- GaAl (No. 2): r²SCAN R(450 nm) 93 %, R(550 nm) 93 %, R(633 nm) 93 %, R(650 nm) 93 %